We ran DFT-r2SCAN on filled skutterudite YRu4P12 and found that its cell volume V is 520.7 Å³ and its number of formula units Z is 2.
We ran DFT-r2SCAN on the potassium indium ruthenium hydride KInRuH6 (P312, no. 149) and found that its volume of the unit cell (9 atoms) is 116.5 Å³.
We ran r2SCAN+rVV10 on SbTeCl (P63mc) and found that its volume of the conventional unit cell (Z = 2) is 187.2 Å³ and its volume per atom is 31.20 Å³.
We ran DFT-r2SCAN on Sr2BiInO6 (R-3) and found that its conventional cell volume (hexagonal axes, 30 atoms) is 427.5 Å³ and its volume per atom is 14.25 Å³.
We ran BLYP on diindium trioxide (P6_3/mmc, no. 194) and found that its volume of the conventional unit cell (Z = 2) is 147.6 Å³ and its volume per atom is 14.76 Å³.
We ran PET-OMAD-S+D3(BJ) (machine-learned potential) on C10H10Cl2HgN6O2 (P-1, no. 2) and found that its conventional cell volume is 324.2 Å³, its number of atoms in the cell is 31 and its volume per atom is 10.46 Å³.
When Ti5Ta2FeCo2 intermetallic (P4/mbm, no. 127) is calculated with DFT-r2SCAN, the conventional cell volume (Z = 2) is 301.0 Å³.
When PbLu15W7TcO48 (P1, no. 1) is calculated with HSEsol, the volume of the conventional unit cell (72 atoms) is 849.6 Å³.